DFT results

Q: What does DFT-r2SCAN give for ScTiV2P2 (I4mm)?
A: The DOS near E_F (about ±0.2 eV) is 0.368 states/eV per atom.

Task: estimate the WC result for HfPtCuIn (F-43m).
Answer: DOS near E_F (about ±0.2 eV) 0.377 states/eV per atom and Fermi-surface average of v_F 4.795 10⁵ m/s